Simulation summary

We ran DFT (PBE) on Ga3Al3N5P (P3m1) and found that its volume of the conventional unit cell (Z = 1) is 149.7 Å³.

When K2Ag2GeSe4 (Fddd) is calculated with PET-OMAD-S (machine-learned potential), the volume of the conventional unit cell (Z = 8) is 1933 Å³ and the volume per atom is 26.85 Å³.

We ran r2SCAN meta-GGA on Ba2Pd5Sb (barium palladium antimonide) (I4mm) and found that its volume of the conventional unit cell is 398.7 Å³ and its number of formula units Z is 2.

We ran DFT (PBEsol) on ScAlP2 (P3m1) and found that its volume of the conventional unit cell is 91.75 Å³ and its number of atoms in the cell is 4.

We ran DFT-LDA on the Ti-Mo compound TiMo2 (P-3m1) and found that its volume of the conventional unit cell is 45.01 Å³ and its number of atoms in the cell is 3.

We ran r2SCAN meta-GGA on K2AgCuSe2 (potassium silver copper selenide) (P-4m2) and found that its volume of the conventional unit cell is 147.5 Å³, its number of atoms in the cell is 6 and its volume per atom is 24.59 Å³.

When Mg3CuS2Te2 (C2) is calculated with SevenNet-0 (machine-learned potential), the volume of the conventional unit cell (16 atoms) is 421.9 Å³.

When CdZn5O6 (P3m1) is calculated with DFT (PBE), the volume of the conventional unit cell is 157.3 Å³ and the number of atoms in the cell is 12.

When Sc2AlN (scandium aluminum nitride) (P63/mmc) is calculated with r2SCAN meta-GGA, the volume of the conventional unit cell is 128.6 Å³ and the number of atoms in the cell is 8.

When Al2GaP3 (aluminum gallium phosphide) (Cm) is calculated with DFT (PBEsol), the volume of the conventional unit cell is 488.5 Å³ and the number of formula units Z is 4.

We ran r2SCAN+D3(BJ) on ordered AlSCl0.5Br0.5 (Cm) and found that its volume of the conventional unit cell (12 atoms) is 300.1 Å³.

When TiO2 (titanium oxide) (P3221) is calculated with Buckingham (force field), the volume of the conventional unit cell is 192.6 Å³ and the number of formula units Z is 3.

We ran PBE+D3(BJ) on fluorite CaF2 and found that its volume of the conventional unit cell (12 atoms) is 163.8 Å³ and its volume per atom is 13.65 Å³.

When Cd4HgSSe4 (Imm2) is calculated with PET-OMat-S (machine-learned potential), the volume of the conventional unit cell is 586.0 Å³ and the number of atoms in the cell is 20.

When the Cr-Ni-Rh compound CrNi6Rh2 (C2/m) is calculated with r2SCAN meta-GGA, the volume of the conventional unit cell is 208.8 Å³ and the number of formula units Z is 2.

When ordered Ba0.5Sr0.5Si2 (C2221) is calculated with DFT (PBEsol), the volume of the conventional unit cell is 569.4 Å³, the number of atoms in the cell is 24 and the volume per atom is 23.72 Å³.